Calculated properties

[rigid-ion Morse (force field)] rhombohedral barium titanate (#160), +2.4% (0001) biaxial strain, out-of-plane dimension fixed (remark: doubtful): E_strain = 17.66 meV/atom, mean in-plane normal stress in the tension-positive convention = 8.706 GPa
[r2SCAN meta-GGA] intermetallic BaSrMg₂ (#123): absolute value of the nuclear quadrupole coupling constant of strontium = 7.98 MHz, maximum strontium nuclear quadrupole resonance (NQR) frequency = 1.33 MHz, electric field gradient Vzz at Mg = -0.03 ×10²¹ V/m²
[HSE06 + spin-orbit coupling] wurtzite-stannite Cu₂MgSiSe₄, free carriers (electrons): 300 K Seebeck coefficient when doped to 1e+18 carriers per cubic centimeter = -276 uV/K, 300 K Seebeck coefficient when doped to 1e+19 carriers per cubic centimeter = -109 uV/K, 300 K Seebeck coefficient when doped to 1e+20 carriers per cubic centimeter = -39 uV/K
[HSE06 hybrid DFT] α-quartz silica (#154), Na–C complex (Naᵢ–C_O) (remark: C_O–Na_i(+2) may not be converged): pairing energy (C_O⁺ + Naᵢ⁺ ⇌ (C_O-Naᵢ)²⁺, > 0 is attractive) = -0.27 eV
[the study of a defect (r2SCAN+rVV10, against HSE06's band edges)] magnesium mercury telluride (Mg₂HgTe₃) (#9), interstitial Na atom (Naᵢ): defect formation energy for a midgap Fermi level, minimized over the allowed atomic chemical potentials = 0.50 eV, interstitial E_f at EF = Eg/2 (elemental chemical potential) = -1.05 eV
[r2SCAN + spin-orbit coupling] HfZrGe₂O₈ (#119), free carriers (electrons): maximum power factor divided by relaxation time at 300 K with a Seebeck coefficient magnitude of at least 100 μV/K = 3.0 ×10¹⁰ W/(m K² s), maximum power factor divided by relaxation time at 600 K with a Seebeck coefficient magnitude of at least 100 μV/K = 9.1 ×10¹⁰ W/(m K² s)
[HSE06 + spin-orbit coupling] InₓGa₁₋ₓAs (x = 0.75)/In₀.₂₅Al₀.₇₅P₀.₂₅Sb₀.₇₅ on GaSb(001): conduction band offset of In₀.₂₅Al₀.₇₅P₀.₂₅Sb₀.₇₅ with respect to In₀.₇₅Ga₀.₂₅As = 1.256 eV, valence band offset of In₀.₇₅Ga₀.₂₅As with respect to In₀.₂₅Al₀.₇₅P₀.₂₅Sb₀.₇₅ = -0.092 eV, calculated band gap Eg of In₀.₇₅Ga₀.₂₅As = 0.194 eV, calculated band gap Eg of In₀.₂₅Al₀.₇₅P₀.₂₅Sb₀.₇₅ = 1.357 eV
[r2SCAN with HSE06 band edges] PbTiO₃ (lead titanate) (#15), Ti self-interstitial (Tiᵢ) (remark: further charges may be stable): zero-phonon line energy E_ZPL for capture of a hole by the defect with charge +3 = 2.49 eV, reorganization energy for hole capture by the q = +3 defect = 0.91 eV, average phonon energy for hole capture in charge state +3 = 66 meV, lower bound on the Huang–Rhys factor S for hole capture in charge state +3 = 13.7, classical barrier height Eb for nonradiative h⁺ capture at q = +3 = 0.69 eV, vertical emission energy for radiative hole capture by the +3 state = 1.58 eV
[r2SCAN meta-GGA] intermetallic Mn₂Zn₆Al (#69): average Bader volume of Mn = 13.6 Å³, average Bader volume of Zn = 14.6 Å³, average Bader volume of Al = 11.4 Å³
[r2SCAN meta-GGA] Pu₂N₂F (#12): cohesive energy per atom = 5.54 eV atom⁻¹, theoretical density = 11.53 g/cc, ΔHf (incl. SOC) = -2.183 eV atom⁻¹
[r2SCAN meta-GGA] zirconium tantalum nitride (Zr₃TaN₄) (#221): net spin moment = 0.00 μB per atom
[r2SCAN+rVV10] VBr4F6 (P21/c): cell volume per atom = 18.8 Å³ per atom
[PET-OMAD-S (machine-learned potential)] TaMo₃C₂N₂ (#187) (remark: without LO-TO splitting): ω_max(Γ) = 702 cm-1
[r2SCAN meta-GGA] intermetallic Fe₂IrPd (#123): L* (CIELAB colour) = 85, a* coordinate in CIELAB color space = -3, b* coordinate in CIELAB colour space = -1, chroma (C*ab) = 3
[r2SCAN meta-GGA] ScMg3Ag2 (P63/mmc): interband contribution to ε2 at 0.5 eV = 88, interband contribution to ε2 at 0.75 eV = 40, interband contribution to ε2 at 1 eV = 46, interband contribution to ε2 at 1.25 eV = 21, interband contribution to ε2 at 1.5 eV = 13, interband contribution to ε2 at 2 eV = 11
[r2SCAN meta-GGA] indium aluminum selenide (InAlSe₂) (#140): theoretical density = 4.84 g/cc, energy above the convex hull of competing phases = -47 meV/atom, cohesive energy per atom = 3.61 eV atom⁻¹, D(EF) = 0.06 per eV per atom
[r2SCAN meta-GGA] SnSe (tin selenide) (#11) (remark: The slope is steeper than 3 meV/K, far beyond any that we have tested, so it's doubtful; By 300 K the gap moves by over half of itself, which is too much for a theory of second order): mh* (Fröhlich model) = 0.15 mₑ, Fröhlich effective mass for electrons = 0.32 mₑ
[HSE06 hybrid DFT] spinel zinc gallate (#227): calculated smallest direct gap = 4.55 eV
[r2SCAN meta-GGA] yttrium chromium sulfide (YCr₆S₈) (#148): formation energy = -1.10 eV atom⁻¹
[r2SCAN+rVV10] thallium calcium lead bromide (Tl₂CaPbBr₆) (#14): electric field gradient Vzz at Tl = -4.59 ×10²¹ V/m², asymmetry parameter η of the Tl EFG tensor = 0.70, electric field gradient Vzz at Ca = 0.51 ×10²¹ V/m², asymmetry parameter η of the Ca EFG tensor = 0.53, absolute value of the nuclear quadrupole coupling constant of calcium = 0.500 MHz, maximum calcium nuclear quadrupole resonance (NQR) frequency = 0.104 MHz
[r2SCAN meta-GGA] intermetallic Ba₂ZnSn (#225): interband contribution to ε2 at 0.5 eV = 39, interband contribution to ε2 at 0.75 eV = 63, interband contribution to ε2 at 1 eV = 35, interband contribution to ε2 at 1.25 eV = 28, interband contribution to ε2 at 1.5 eV = 14, interband contribution to ε2 at 2 eV = 23
[r2SCAN meta-GGA] lanthanum iron silicide (LaFe₃Si₂) (#194): shortest Fe–Si distance = 2.35 Å, closest Fe–Fe contact distance = 2.49 Å, shortest La–Si distance = 3.14 Å
[r2SCAN meta-GGA] LiScTiO4 (Imma): Sc 3d orbital occupancy per atom = 1.2, centroid of the occupied Sc 3d PDOS (E_VBM = 0) = -2.27 eV, Ti 3d orbital occupancy per atom = 1.9, centroid of the occupied Ti 3d PDOS (E_VBM = 0) = -2.84 eV, O 2p orbital occupancy per atom = 5.0, centroid of the occupied O 2p PDOS (E_VBM = 0) = -1.86 eV
[r2SCAN+rVV10] barium gadolinium selenide (BaGd₂Se₄) (#62) (remark: without LO-TO splitting): ω_max(Γ) = 208 cm-1